First-principles data

Crystal, Space group, Method, Result
Na2ScInBr6, R3, optPBE-vdW, "volume of the unit cell (hexagonal axes, Z = 3) 966.8 Å³; volume per atom 32.23 Å³"
KMg2NiH8, P-3m1, r²SCAN, volume of the conventional unit cell (Z = 1) 132.0 Å³
Ge1 Sb2 Se1 Te3, "R3m, no. 160", LDA, "unit cell volume (hexagonal axes, Z = 3) 598.1 Å³; volume per atom 28.48 Å³"
Ir1 Nb1 Sn1, "F-43m, no. 216", optB88-vdW, unit cell volume 243.5 Å³; number of formula units Z 4